Within LDA, Ga₂SeS (space group P3m1) is found to have a cell volume of 176.9 Å³ and a number of formula units Z of 2.
Within HSE06, ZrV₅ (space group Cmmm) (remark: doubtful: it relaxed to a cell whose proportions differ from the given one's by over 8%) is found to have a cell volume of 176.6 Å³ and a number of formula units Z of 2.
GaAl₂P₂As (space group Imm2) was studied in PET-OMat-S (machine-learned potential), where its cell volume equals 260.9 Å³ and its number of atoms in the cell equals 12.
Within PET-OMAD-S (machine-learned potential), WMo3N4 (space group P-3m1) is found to have a cell volume of 78.92 Å³ and a number of atoms in the cell of 8.
Within HSE06, Cu₂In₃Si₆As₉ (space group P1) is found to have a cell volume (Z = 1) of 453.2 Å³.
Within r²SCAN+rVV10, ZrGeTe3Se (space group Pnma) is found to have a cell volume of 693.8 Å³ and a number of formula units Z of 4.
Na₂ScO₆I (space group R3̄) was studied in MACE-MPA-0 (machine-learned potential), where its cell volume (hexagonal axes, 30 atoms) equals 365.6 Å³ and its volume per atom equals 12.19 Å³.
PrCo₂Ga₇ (space group I4/mmm) was studied in r2SCAN, where its cell volume equals 342.8 Å³ and its number of formula units Z equals 2.
ordered Mg₀.₄Cd₀.₆S (space group R3m) was studied in PBEsol, where its cell volume (hexagonal axes) equals 714.9 Å³ and its number of atoms in the cell equals 30.
Within r²SCAN+rVV10, LiInSe₂ (space group P4̄m2) is found to have a cell volume (4 atoms) of 102.7 Å³.
BeZn₃Te₃S (space group R3m) was studied in PET-MAD-S 1.6 (machine-learned potential), where its cell volume (hexagonal axes, Z = 3) equals 590.6 Å³.
LaNiNb₂O₇Br (space group P4/mmm) was studied in PBEsol, where its cell volume (12 atoms) equals 172.2 Å³.